DFT results

## BaInF5 [P21/c]
DFT (r2SCAN) results
Ba 5p orbital occupancy per atom: 5.9
barium 5p band centre (filled states only, valence band top at zero): -8.14 eV
In 5s orbital occupancy per atom: 0.4
indium 5s band centre (filled states only, valence band top at zero): -3.84 eV
In 5p orbital occupancy per atom: 0.5
indium 5p band centre (filled states only, valence band top at zero): -2.22 eV

## DyLiRb$_{2}$Br$_{6}$ [Fm$\bar{3}$m]
r2SCAN+rVV10 results
Rb 4p orbital occupancy per atom: 6.0
rubidium 4p band centre (filled states only, valence band top at zero): -9.43 eV
Dy 5d orbital occupancy per atom: 1.8
Br 4p orbital occupancy per atom: 5.6
bromine 4p band centre (filled states only, valence band top at zero): -1.31 eV

## CuIr$_{3}$La$_{2}$As$_{4}$ [P$\bar{4}$m2]
DFT (r2SCAN) results
La 5d orbital occupancy per atom: 2.2
DOS-weighted average of E − E$_{F}$ over occupied La 5d states: -2.90 eV
La 4f orbital occupancy per atom: 0.2
DOS-weighted average of E − E$_{F}$ over occupied La 4f states: -1.85 eV
Ir 5d orbital occupancy per atom: 8.0
DOS-weighted average of E − E$_{F}$ over occupied Ir 5d states: -3.05 eV

## Pd$_{2}$BaSb$_{2}$ [I4/mmm]
r2SCAN+rVV10 results
Ba 5p orbital occupancy per atom: 6.0
DOS-weighted average of E − E$_{F}$ over occupied Ba 5p states: -13.48 eV
Pd 4d orbital occupancy per atom: 9.4
DOS-weighted average of E − E$_{F}$ over occupied Pd 4d states: -3.01 eV
Sb 5s orbital occupancy per atom: 1.7
DOS-weighted average of E − E$_{F}$ over occupied Sb 5s states: -9.52 eV

## Ba$_{2}$GeSi$_{2}$ [C2/m]
DFT (r2SCAN) results
Si 3p orbital occupancy per atom: 3.3
DOS-weighted average of E − E$_{F}$ over occupied Si 3p states: -2.54 eV

## BiLa$_{2}$Tl$_{3}$Se$_{6}$ [C2/m]
r2SCAN+rVV10 results
Tl 6s orbital occupancy per atom: 1.9
thallium 6s band centre (filled states only, valence band top at zero): -4.56 eV
Tl 6p orbital occupancy per atom: 1.0
La 5d orbital occupancy per atom: 1.8
La 4f orbital occupancy per atom: 0.2
lanthanum 4f band centre (filled states only, valence band top at zero): -1.46 eV

## H$_{6}$O$_{2}$HfF$_{6}$ [C2/c]
r2SCAN+rVV10 results
F 2p orbital occupancy per atom: 5.6
fluorine 2p band centre (filled states only, valence band top at zero): -1.49 eV

## FeCd$_{2}$GeO$_{4}$ [P1]
r2SCAN+U results
Cd 4d orbital occupancy per atom: 10
cadmium 4d band centre (filled states only, valence band top at zero): -8.50 eV
Fe 3d orbital occupancy per atom: 6.2
iron 3d band centre (filled states only, valence band top at zero): -4.31 eV
Ge 4s orbital occupancy per atom: 0.5
germanium 4s band centre (filled states only, valence band top at zero): -9.07 eV

## ordered K$_{0.5}$Na$_{0.5}$TlO [Cm]
DFT (r2SCAN) results
O 2p orbital occupancy per atom: 5.0
oxygen 2p band centre (filled states only, valence band top at zero): -1.96 eV

## Sn$_{3}$La$_{7}$ [C2/m]
DFT (r2SCAN) results
La 5d orbital occupancy per atom: 2.2
DOS-weighted average of E − E$_{F}$ over occupied La 5d states: -1.38 eV
La 4f orbital occupancy per atom: 0.1
DOS-weighted average of E − E$_{F}$ over occupied La 4f states: -0.99 eV
Sn 5s orbital occupancy per atom: 1.3
DOS-weighted average of E − E$_{F}$ over occupied Sn 5s states: -7.11 eV

## ZnTe [P-3m1]
r2SCAN+rVV10 results
Zn 3d orbital occupancy per atom: 10
zinc 3d band centre (filled states only, valence band top at zero): -7.14 eV
Te 5s orbital occupancy per atom: 1.9
tellurium 5s band centre (filled states only, valence band top at zero): -11.09 eV
Te 5p orbital occupancy per atom: 4.9
tellurium 5p band centre (filled states only, valence band top at zero): -2.46 eV

## ordered Zr$_{0.5}$Ti$_{1.5}$Rh [P4mm]
DFT (r2SCAN) results
Zr 4d orbital occupancy per atom: 3.2
DOS-weighted average of E − E$_{F}$ over occupied Zr 4d states: -1.83 eV
Ti 3d orbital occupancy per atom: 2.8
DOS-weighted average of E − E$_{F}$ over occupied Ti 3d states: -1.67 eV
Rh 4d orbital occupancy per atom: 8.3
DOS-weighted average of E − E$_{F}$ over occupied Rh 4d states: -3.33 eV

## C4H6O6 [P-1]
r2SCAN+rVV10 results
C 2p orbital occupancy per atom: 2.1
carbon 2p band centre (filled states only, valence band top at zero): -5.69 eV
H 1s orbital occupancy per atom: 0.5
hydrogen 1s band centre (filled states only, valence band top at zero): -6.28 eV
O 2p orbital occupancy per atom: 4.6
oxygen 2p band centre (filled states only, valence band top at zero): -3.75 eV

## Ru$_{2}$Gd$_{2}$O$_{7}$ [Fd$\bar{3}$m]
DFT (r2SCAN) results
Gd 5d orbital occupancy per atom: 1.1
gadolinium 5d band centre (filled states only, valence band top at zero): -4.69 eV
Gd 4f orbital occupancy per atom: 7.1
gadolinium 4f band centre (filled states only, valence band top at zero): -4.03 eV
Ru 4d orbital occupancy per atom: 5.9
ruthenium 4d band centre (filled states only, valence band top at zero): -3.57 eV